DFT results

Within HSE, Hg₂CdTeSe₂ (Cmc2₁, orthorhombic) is found to have a calculated smallest direct gap of 0.46 eV, a calculated band gap including spin-orbit coupling of 0.29 eV and a calculated minimum direct band gap with spin-orbit coupling of 0.29 eV.
Within HSE, SrSnO₂ (Pmmn, orthorhombic) is found to have a calculated smallest direct gap of 1.89 eV and a calculated band gap including spin-orbit coupling of 1.79 eV.
Within r2SCAN+rVV10, Bi₂OSe₂ (P4/nmm, tetragonal) is found to have a calculated smallest direct gap of 0.96 eV and a calculated band gap including spin-orbit coupling of 0.38 eV.
Bi₃BS₆ (Cmc2₁, orthorhombic) was studied in HSE, where its calculated smallest direct gap equals 1.99 eV, its calculated band gap including spin-orbit coupling equals 1.45 eV and its calculated minimum direct band gap with spin-orbit coupling equals 1.51 eV.
BaCa₂CoF₈ (P2/m, monoclinic) was studied in HSE, where its calculated smallest direct gap equals 5.61 eV.
RbK₂IrH₆ (Fm3̄m, cubic) was studied in HSE, where its calculated smallest direct gap equals 4.72 eV, its calculated band gap including spin-orbit coupling equals 4.35 eV and its calculated minimum direct band gap with spin-orbit coupling equals 4.37 eV.
Within r²SCAN, Sr₆MnN₅ (P6₃/mcm, hexagonal) is found to have a calculated smallest direct gap of 1.15 eV.
Within r2SCAN+rVV10, Sr₈As₅Cl (I4̄, tetragonal) is found to have a calculated smallest direct gap of 1.59 eV.
MnInTiSe₃ (P2₁/m, monoclinic) was studied in HSE, where its calculated smallest direct gap equals 1.38 eV.
CdGaAsS (Pca2₁, orthorhombic) was studied in HSE, where its calculated smallest direct gap equals 1.72 eV.
Cs2GaP3O10 (P21/c) was studied in HSE, where its calculated smallest direct gap equals 6.35 eV and its calculated band gap including spin-orbit coupling equals 6.31 eV.
Within HSE, K₂Ni₂NpS₄ (C2/m, monoclinic) is found to have a calculated smallest direct gap of 1.86 eV.
La₃BiCu₂O₈ (P4mm, tetragonal) was studied in HSE, where its calculated smallest direct gap equals 1.55 eV.
CdCm₂Se₄ (Fd3̄m, cubic) was studied in HSE, where its calculated smallest direct gap equals 1.26 eV and its calculated band gap including spin-orbit coupling equals 1.04 eV.
YAgTe₂ (P4̄2₁m, tetragonal) was studied in HSEsol, where its calculated smallest direct gap equals 1.50 eV, its density equals 6.55 g/cm3 and its energy above the convex hull of competing phases equals -8 meV atom⁻¹. Experiment gives YAgTe2 (P-421m) a density of 6.45 g/cm³ (tetragonal, AgGdTe2 type, X-ray).
Rb₂NpO₂Br₄ (C2/m, monoclinic) was studied in r2SCAN+rVV10, where its calculated smallest direct gap equals 1.33 eV and its calculated band gap including spin-orbit coupling equals 0.97 eV.